{"formula": "CaMo2O4", "sg": "Pnma", "xc": "r2SCAN+U shifted to the HSE06 gap", "long-wavelength limit of the optical refractive index n_∞": 2.31, "optical dielectric constant": 5.36, "n(589 nm)": 2.42, "optical birefringence (λ → ∞)": 0.105, "birefringence at 589 nm": 0.144, "V_d": 14}
{"formula": "BaB2S4", "sg": "Cc", "xc": "r2SCAN shifted to the HSE06 gap", "long-wavelength limit of the optical refractive index n_∞": 2.17, "optical dielectric constant": 4.71, "n(589 nm)": 2.25, "optical birefringence (λ → ∞)": 0.110, "birefringence at 589 nm": 0.120, "V_d": 20}
{"formula": "GdYZn2As2O2", "sg": "P4mm", "xc": "r2SCAN shifted to the HSE06 gap", "long-wavelength limit of the optical refractive index n_∞": 3.02, "optical dielectric constant": 9.10, "n(589 nm)": 3.41, "optical birefringence (λ → ∞)": 0.172, "birefringence at 589 nm": 0.336, "direct absorption edge (α = 1 μm⁻¹) [eV]": 2.33}
{"formula": "NaBi2USe6", "sg": "R3", "xc": "r2SCAN+rVV10 shifted to the HSE06 gap", "long-wavelength limit of the optical refractive index n_∞": 3.17, "optical dielectric constant": 10.0, "n(589 nm)": 4.07, "optical birefringence (λ → ∞)": 0.030, "birefringence at 589 nm": 0.101, "direct absorption edge (α = 1 μm⁻¹) [eV]": 1.81}
{"formula": "NiCoGeO4", "sg": "P4_122", "xc": "r2SCAN+U shifted to the HSE06 gap", "long-wavelength limit of the optical refractive index n_∞": 1.97, "optical dielectric constant": 3.87, "n(589 nm)": 2.01, "optical birefringence (λ → ∞)": 0.000, "birefringence at 589 nm": 0.001, "V_d": 34}
{"formula": "Rb4KBr5", "sg": "Immm", "xc": "r2SCAN+rVV10 shifted to the HSE06 gap", "long-wavelength limit of the optical refractive index n_∞": 1.60, "optical dielectric constant": 2.57, "n(589 nm)": 1.62, "optical birefringence (λ → ∞)": 0.000, "birefringence at 589 nm": 0.000, "V_d": 39}
{"formula": "C11H11N3O4", "sg": "P-1", "xc": "r2SCAN+rVV10 shifted to the HSE06 gap", "long-wavelength limit of the optical refractive index n_∞": 1.82, "optical dielectric constant": 3.31, "n(589 nm)": 1.88, "optical birefringence (λ → ∞)": 0.395, "birefringence at 589 nm": 0.420, "V_d": 15}
{"formula": "Y2CoGeO6", "sg": "P2_1/c", "xc": "r2SCAN+U shifted to the HSE06 gap", "long-wavelength limit of the optical refractive index n_∞": 1.99, "optical dielectric constant": 3.95, "n(589 nm)": 2.02, "optical birefringence (λ → ∞)": 0.031, "birefringence at 589 nm": 0.033, "V_d": 46}
{"formula": "CuCl", "sg": "Fm-3m", "experimental value": "CuCl (F-43m): refractive index 1.996 (single crystal, at 535 nm, 298 K), electronic permittivity 3.7", "xc": "r2SCAN shifted to the HSE06 gap", "long-wavelength limit of the optical refractive index n_∞": 2.20, "optical dielectric constant": 4.84, "n(589 nm)": 2.26, "direct absorption edge (α = 1 μm⁻¹) [eV]": 4.35, "calculated absorption edge offset above E_g [eV]": 2.03, "direct absorption edge (α = 10 μm⁻¹) [eV]": 4.81}
{"formula": "Cs2KIF8", "sg": "I-4m2", "xc": "r2SCAN shifted to the HSE06 gap", "long-wavelength limit of the optical refractive index n_∞": 1.62, "optical dielectric constant": 2.63, "n(589 nm)": 1.65, "optical birefringence (λ → ∞)": 0.001, "birefringence at 589 nm": 0.001, "V_d": 29}
{"formula": "K2PbSnCl6", "sg": "R3", "xc": "r2SCAN shifted to the HSE06 gap + spin-orbit coupling", "long-wavelength limit of the optical refractive index n_∞": 1.91, "optical dielectric constant": 3.63, "n(589 nm)": 2.00, "optical birefringence (λ → ∞)": 0.041, "birefringence at 589 nm": 0.051, "V_d": 11}
{"formula": "KOsF6", "sg": "R-3", "xc": "r2SCAN shifted to the HSE06 gap", "long-wavelength limit of the optical refractive index n_∞": 1.60, "optical dielectric constant": 2.55, "n(589 nm)": 1.62, "optical birefringence (λ → ∞)": 0.021, "birefringence at 589 nm": 0.021, "V_d": 39}
{"formula": "Y(SeO3)2", "sg": "P2_1/c", "xc": "r2SCAN shifted to the HSE06 gap", "long-wavelength limit of the optical refractive index n_∞": 2.26, "optical dielectric constant": 5.10, "optical birefringence (λ → ∞)": 0.484, "birefringence at 589 nm": 1.493, "direct absorption edge (α = 1 μm⁻¹) [eV]": 1.48, "calculated absorption edge offset above E_g [eV]": 0.07}
{"formula": "Li5Ni3Co2O10", "sg": "P-1", "xc": "r2SCAN+U shifted to the HSE06 gap", "long-wavelength limit of the optical refractive index n_∞": 3.02, "optical dielectric constant": 9.13, "optical birefringence (λ → ∞)": 1.258, "birefringence at 589 nm": 3.189, "direct absorption edge (α = 1 μm⁻¹) [eV]": 1.46, "calculated absorption edge offset above E_g [eV]": 0.01}
{"formula": "rippite (KNbSi2O7)", "xc": "r2SCAN shifted to the HSE06 gap", "long-wavelength limit of the optical refractive index n_∞": 1.72, "optical dielectric constant": 2.95, "n(589 nm)": 1.74, "optical birefringence (λ → ∞)": 0.053, "birefringence at 589 nm": 0.056, "V_d": 37}
{"formula": "Li6Mn2O7", "sg": "P-1", "xc": "r2SCAN+U shifted to the HSE06 gap", "long-wavelength limit of the optical refractive index n_∞": 2.09, "optical dielectric constant": 4.38, "n(589 nm)": 2.18, "optical birefringence (λ → ∞)": 0.104, "birefringence at 589 nm": 0.130, "V_d": 16}
{"formula": "C3H6BiN9O", "sg": "P2_1/c", "xc": "r2SCAN+rVV10 shifted to the HSE06 gap", "long-wavelength limit of the optical refractive index n_∞": 2.01, "optical dielectric constant": 4.04, "n(589 nm)": 2.10, "optical birefringence (λ → ∞)": 0.575, "birefringence at 589 nm": 0.658, "V_d": 15}
{"formula": "AgCuGa2Te2Se2", "sg": "C2", "xc": "r2SCAN+rVV10 shifted to the HSE06 gap", "long-wavelength limit of the optical refractive index n_∞": 3.00, "optical dielectric constant": 8.98, "n(589 nm)": 3.48, "optical birefringence (λ → ∞)": 0.046, "birefringence at 589 nm": 0.085, "direct absorption edge (α = 1 μm⁻¹) [eV]": 1.25}
{"formula": "Rb2CeY2S6", "sg": "C2/m", "xc": "r2SCAN+rVV10 shifted to the HSE06 gap", "long-wavelength limit of the optical refractive index n_∞": 2.15, "optical dielectric constant": 4.63, "n(589 nm)": 2.30, "optical birefringence (λ → ∞)": 0.185, "birefringence at 589 nm": 0.272, "direct absorption edge (α = 1 μm⁻¹) [eV]": 2.75}
{"formula": "FeBPO4(OH)2", "sg": "P3_221", "xc": "r2SCAN+U shifted to the HSE06 gap", "long-wavelength limit of the optical refractive index n_∞": 1.64, "optical dielectric constant": 2.70, "n(589 nm)": 1.66, "optical birefringence (λ → ∞)": 0.017, "birefringence at 589 nm": 0.019, "V_d": 68}
{"formula": "potassium Kurrol's salt (KPO3)", "sg": "P21/c", "experimental value": "KPO3 (amorphous): refractive index 1.474 (at 546.1 nm)", "xc": "r2SCAN shifted to the HSE06 gap", "long-wavelength limit of the optical refractive index n_∞": 1.50, "optical dielectric constant": 2.25, "n(589 nm)": 1.51, "optical birefringence (λ → ∞)": 0.029, "birefringence at 589 nm": 0.030, "V_d": 82}
{"formula": "La2NH3", "sg": "C2/m", "xc": "r2SCAN shifted to the HSE06 gap", "long-wavelength limit of the optical refractive index n_∞": 2.34, "optical dielectric constant": 5.49, "n(589 nm)": 2.54, "optical birefringence (λ → ∞)": 0.036, "birefringence at 589 nm": 0.043, "direct absorption edge (α = 1 μm⁻¹) [eV]": 2.68}
{"formula": "GaSeS", "sg": "P1", "xc": "r2SCAN+rVV10 shifted to the HSE06 gap", "long-wavelength limit of the optical refractive index n_∞": 2.61, "optical dielectric constant": 6.80, "n(589 nm)": 2.85, "optical birefringence (λ → ∞)": 0.538, "birefringence at 589 nm": 0.704, "direct absorption edge (α = 1 μm⁻¹) [eV]": 1.95}
{"formula": "Na3Nd2SmTe6", "sg": "C2/m", "xc": "r2SCAN+rVV10 shifted to the HSE06 gap", "long-wavelength limit of the optical refractive index n_∞": 2.65, "optical dielectric constant": 7.01, "n(589 nm)": 3.05, "optical birefringence (λ → ∞)": 0.173, "birefringence at 589 nm": 0.327, "direct absorption edge (α = 1 μm⁻¹) [eV]": 2.68}
{"formula": "Na2HoMoO4(PO4)", "sg": "Ibca", "xc": "r2SCAN shifted to the HSE06 gap", "long-wavelength limit of the optical refractive index n_∞": 1.74, "optical dielectric constant": 3.02, "n(589 nm)": 1.76, "optical birefringence (λ → ∞)": 0.045, "birefringence at 589 nm": 0.047, "V_d": 40}
{"formula": "LiSH", "sg": "Ama2", "xc": "r2SCAN shifted to the HSE06 gap", "long-wavelength limit of the optical refractive index n_∞": 1.76, "optical dielectric constant": 3.08, "n(589 nm)": 1.79, "optical birefringence (λ → ∞)": 0.038, "birefringence at 589 nm": 0.036, "V_d": 33}
{"formula": "RhSbO4", "sg": "Pnc2", "xc": "r2SCAN shifted to the HSE06 gap", "long-wavelength limit of the optical refractive index n_∞": 2.43, "optical dielectric constant": 5.90, "n(589 nm)": 2.60, "optical birefringence (λ → ∞)": 0.134, "birefringence at 589 nm": 0.181, "direct absorption edge (α = 1 μm⁻¹) [eV]": 2.65}
{"formula": "Cs3Y2BiSe6", "sg": "C2/m", "xc": "r2SCAN+rVV10 shifted to the HSE06 gap", "long-wavelength limit of the optical refractive index n_∞": 2.45, "optical dielectric constant": 5.99, "n(589 nm)": 2.64, "optical birefringence (λ → ∞)": 0.121, "birefringence at 589 nm": 0.173, "V_d": 9.6}
{"formula": "LaFe3(BO3)4", "sg": "R32", "xc": "r2SCAN+U shifted to the HSE06 gap", "long-wavelength limit of the optical refractive index n_∞": 1.93, "optical dielectric constant": 3.74, "n(589 nm)": 1.99, "optical birefringence (λ → ∞)": 0.083, "birefringence at 589 nm": 0.093, "V_d": 22}
{"formula": "Ho(OH)S", "sg": "P2_1/m", "xc": "r2SCAN shifted to the HSE06 gap", "long-wavelength limit of the optical refractive index n_∞": 2.12, "optical dielectric constant": 4.49, "n(589 nm)": 2.19, "optical birefringence (λ → ∞)": 0.187, "birefringence at 589 nm": 0.221, "V_d": 23}
{"formula": "NiGeS3", "sg": "C2/m", "xc": "r2SCAN+rVV10 shifted to the HSE06 gap", "long-wavelength limit of the optical refractive index n_∞": 2.58, "optical dielectric constant": 6.68, "n(589 nm)": 2.77, "optical birefringence (λ → ∞)": 0.320, "birefringence at 589 nm": 0.358, "direct absorption edge (α = 1 μm⁻¹) [eV]": 2.80}
{"formula": "MnS2", "sg": "P2_1/m", "experimental value": "MnS2 (hauerite, Pa-3): refractive index 2.69 (at 671 nm); MnS2 (hauerite, pyrite type, Pa-3): electronic permittivity 6.139 (infrared spectrum)", "xc": "r2SCAN+rVV10 shifted to the HSE06 gap", "long-wavelength limit of the optical refractive index n_∞": 3.57, "optical dielectric constant": 12.7, "n(589 nm)": 3.85, "optical birefringence (λ → ∞)": 0.924, "birefringence at 589 nm": 1.103, "direct absorption edge (α = 1 μm⁻¹) [eV]": 1.40}